First-principles data

MoSi$_3$N$_4$F$_4$ [#160] by r2SCAN+rVV10 -> volume of the conventional unit cell (hexagonal axes) 1823 Å³, number of atoms in the cell 144
TaNiB [Cmcm] by BEEF-vdW -> volume of the conventional unit cell 135.0 Å³, number of formula units Z 4
BiSb$_3$S$_6$ [#11] by r2SCAN+rVV10 -> volume of the conventional unit cell 495.2 Å³, number of atoms in the cell 20, volume per atom 24.76 Å³
Rh5Ge [C2/m] by PBEsol -> volume of the conventional unit cell (12 atoms) 164.2 Å³
La$_3$Ni intermetallic [#62] by PBE -> volume of the conventional unit cell (16 atoms) 486.1 Å³
Pb$_2$TiSnO$_6$ (lead titanium tin oxide) [#123] by SCAN -> volume of the conventional unit cell (10 atoms) 127.6 Å³
CsCl-type YCu by PBEsol -> volume of the conventional unit cell (2 atoms) 40.13 Å³
PtSO4 [I-4] by PET-MAD-S 1.6 (machine-learned potential) -> volume of the conventional unit cell (Z = 2) 145.5 Å³, volume per atom 12.13 Å³
NaLiSeO$_4$ [#82] by r²SCAN -> volume of the conventional unit cell 206.4 Å³, number of atoms in the cell 14
BiReO$_4$ (bismuth rhenium oxide) [#63] by r2SCAN+rVV10 -> volume of the conventional unit cell (24 atoms) 314.9 Å³
CaZnO$_2$ (calcium zinc oxide) [#115] by PBEsol -> volume of the conventional unit cell (4 atoms) 51.62 Å³
BaSr$_2$La$_4$O$_9$ (barium strontium lanthanum oxide) [#146] by MACE-MPA-0 (machine-learned potential) -> volume of the conventional unit cell (hexagonal axes) 923.1 Å³, number of atoms in the cell 48
TaVSn$_2$ intermetallic [#107] by HSE06 -> volume of the conventional unit cell 164.6 Å³, number of atoms in the cell 8
ScNi4P3 [P4/mmm] by r²SCAN -> volume of the conventional unit cell 99.60 Å³, number of atoms in the cell 8
LuMgF$_5$ (lutetium magnesium fluoride) [#51] by r²SCAN -> volume of the conventional unit cell 193.1 Å³, number of formula units Z 2
Cs$_3$SnPb$_2$Br$_9$ (cesium tin lead bromide) [#164] by r²SCAN -> volume of the conventional unit cell 616.3 Å³, number of formula units Z 1, volume per atom 41.09 Å³
Sr$_2$Pd$_4$SnGe$_3$ (strontium palladium tin germanide) [#115] by PBEsol -> volume of the conventional unit cell (10 atoms) 201.1 Å³
AgTaS$_3$ (silver tantalum sulfide) [#63] by r²SCAN -> volume of the conventional unit cell (Z = 4) 372.5 Å³
Mg$_2$Fe$_2$Se$_5$ (magnesium iron selenide) [#13] by r2SCAN+rVV10 -> volume of the conventional unit cell 1612 Å³, number of atoms in the cell 72, volume per atom 22.39 Å³
RhGaSn$_3$ intermetallic [#12] by r²SCAN -> volume of the conventional unit cell 444.0 Å³, number of formula units Z 4, volume per atom 22.20 Å³
In$_2$Ga$_2$AlP$_5$ (indium gallium aluminum phosphide) [#119] by r2SCAN+rVV10 -> volume of the conventional unit cell 443.8 Å³, number of formula units Z 2
ScCuAl intermetallic [#38] by r²SCAN -> volume of the conventional unit cell (Z = 8) 388.6 Å³
shandite-type Ni$_3$Sn$_2$S$_2$ by r²SCAN -> volume of the conventional unit cell (hexagonal axes) 342.0 Å³, number of atoms in the cell 21
tuite (Ca$_3$P$_2$O$_8$) by PBEsol -> volume of the conventional unit cell (hexagonal axes, 39 atoms) 441.3 Å³
Cd2ZnS2Se [Cmc21] by PBEsol -> volume of the conventional unit cell 573.1 Å³, number of formula units Z 4, volume per atom 23.88 Å³
HfIrSn intermetallic [#216] by r²SCAN -> volume of the conventional unit cell (Z = 4) 253.2 Å³, volume per atom 21.10 Å³
AcTh$_2$P$_3$ (actinium thorium phosphide) [#71] by r²SCAN -> volume of the conventional unit cell (Z = 2) 324.0 Å³
La$_5$AuGe$_2$ (lanthanum gold germanide) [#140] by r²SCAN -> volume of the conventional unit cell 914.6 Å³, number of formula units Z 4, volume per atom 28.58 Å³
indium vanadate [#63] by r²SCAN -> volume of the conventional unit cell (24 atoms) 325.4 Å³
MgV$_4$W$_5$ intermetallic [#123] by r²SCAN -> volume of the conventional unit cell (10 atoms) 150.3 Å³
HfZrAg intermetallic [#107] by PET-MAD-S 1.6 (machine-learned potential) -> volume of the conventional unit cell 125.5 Å³, number of atoms in the cell 6
Ga2AlPAs2 [I-4m2] by PET-OMat-S (machine-learned potential) -> volume of the conventional unit cell (Z = 2) 272.4 Å³